DFT results

When PtAu2ZrO5 (P-1) is calculated with r2SCAN (remark: the magnetic order is undecided), the largest atomic moment is 0.15 μB, the magnetisation is 0.02 T, the size of the spin polarisation at Fermi level is 49 % and the lead of parallel spins over the best other order is 0.0 meV per magnetic atom.
When FeBO3 (Pnma) is calculated with HSE06, the sizes of the largest moments within atomic spheres (Fe) is 4.07 μB. Experimentally, FeBO3 (R-3c) has an ordered moment of 4.7 μB (for Fe, 77 K).